Q: What does RPA@r2SCAN give for tetragonal HfTi2ZrO (No. 123) (remark: doubtful: the cell and its end members may not have kept one structure)?
A: The energy relative to the composition-weighted average of Hf3ZrO and Ti3ZrO in their Pm-3m forms is 2.019 meV/atom.

Task: estimate the GW (G0W0 from HSE06) result for tetragonal RbCsZnO2 (No. 107).
Answer: calculated Eg^dir 4.374 eV

Task: estimate the r²SCAN result for trigonal Pd2InSe3 (No. 164).
Answer: ρph(300 K) along the best-conducting direction (r2SCAN, SOC-corrected where applicable) 55.54 μΩ cm

Q: What does r²SCAN give for amorphous Al55La31Si14 oxynitride with 16% N (remark: a learned potential made the glass)?
A: The ε(0) is 14.721.

Q: What does r2SCAN+rVV10 with HSE06 band edges give for Fe4N (100) [Pm-3m] on a CuAlTe2 (001) [I-42d] substrate (remark: this method failed a lab check: a barrier's change between two metals on one substrate)?
A: The electron Schottky barrier is 1.68 eV and the hole Schottky barrier is 0.431 eV.

Task: estimate the r²SCAN result for K2Zn(SO4)2·6H2O Tutton salt.
Answer: single-crystal elastic constant C46 -0.2 GPa

Task: estimate the B3LYP result for Cu2SiSeS2 (Imm2).
Answer: calculated minimum direct energy gap 1.61 eV, calculated fundamental gap including spin–orbit effects 1.58 eV, ρ 4.14 g/cm3 and E_compound − E_competing phases 7 meV/atom

Task: estimate the r²SCAN result for monoclinic BaYb2Mo4O16 (No. 15).
Answer: effective DOS Nv (T = 300 K) 3.7e+20 per cm³, energy separation to the next valence band of the same spin 0.00 eV and absolute energy difference between the majority- and minority-spin VBMs 0.04 eV

Q: What does r²SCAN give for monoclinic Ca3Ag2Ga4 (No. 12)?
A: The ε2 at 3 eV excluding the intraband (Drude) term is 7.1 and the ε2 at 5 eV excluding the intraband (Drude) term is 5.9.

Q: What does r2SCAN+rVV10 give for 1T-niobium diselenide?
A: The single-crystal elastic constant C11 is 140 GPa, the single-crystal elastic constant C12 is 30.6 GPa, the single-crystal elastic constant C13 is 14.8 GPa, the single-crystal elastic constant C33 is 49.4 GPa, the single-crystal elastic constant C44 is 15.9 GPa and the single-crystal elastic constant C14 is -6.3 GPa.

Q: What does r2SCAN+U give for spinel magnesium cobaltite?
A: The ρ is 5.18 g/cm3 and the E_compound − E_competing phases is -17 meV/atom.

Task: estimate the r2SCAN+rVV10 result for LaYTe3 (Cmcm) (at 300 K).
Answer: third-order anharmonic force in classically sampled thermal configurations as a percent of the harmonic force 19, percentage contribution of four-phonon processes to the scattering of heat-carrying phonons 14 and coherences' conductivity κC as a percentage of total lattice thermal conductivity 10

Q: What does r2SCAN+rVV10 give for monoclinic CuNiFeTe3 (No. 11)?
A: The magnetic moment per atom is 0.00 Bohr magnetons per atom.

Q: What does r2SCAN+U+rVV10 give for HfTaMoO6 (P-31c)?
A: The formation enthalpy is -3.04 eV/atom.

Q: What does r²SCAN give for glassy B:H (32 at.% H, density 2.122 g/cm³) (remark: a learned potential made the glass)?
A: The ε(0) is 10.260.

Q: What does r2SCAN+D4 give for monoclinic Au5Ag2Zn5 (No. 12)?
A: The electronic density of states near the Fermi level (within about 0.4 eV) is 0.271 states/eV per atom.

Q: What does SOGGA give for RuNi2Al2Ge (I4/mmm)?
A: The formation enthalpy is -0.54 eV/atom.

Task: estimate the r²SCAN result for BeCuAs (R-3m).
Answer: orientationally averaged effective hole mass (harmonic average) 0.198 mₑ

Q: What does r²SCAN give for cubic YCu5 (No. 216)?
A: The electric field gradient Vzz at Y is 0.00 ×10²¹ V/m².

Task: estimate the r2SCAN+rVV10 result for the (110) facet of orthorhombic La5Si2P2 (No. 64) (top layer half a plane of La, then La and Si).
Answer: E_vac − EF 2.73 eV

Task: estimate the r2SCAN+rVV10 shifted to the HSE06 gap result for tetragonal Cs3PdCl7 (No. 127).
Answer: calculated absorption onset energy minus bandgap 0.06 eV, direct absorption onset at α = 10 μm⁻¹ 3.14 eV, α at 589 nm (direct transitions only) 0.00 per μm and ideal solar cell efficiency η (thickness L = 0.5 μm, direct absorption) 14.1 %

Task: estimate the r²SCAN result for trigonal germanium(IV) sulfide (GeS2) (No. 152) (-1.5% biaxial strain in the (0001) plane).
Answer: lowest zone-centre optic mode frequency (negative when imaginary) 65.84 cm⁻¹

Task: estimate the r2SCAN+rVV10 result for monoclinic KFePuSe3 (No. 11).
Answer: formation enthalpy -1.32 eV/atom

Task: estimate the GFN1-xTB (tight binding) result for rhombohedral Ti3C (No. 167) (on the lattice of Ti3O) (remark: without LO-TO splitting).
Answer: ω_max(Γ) 473 cm⁻¹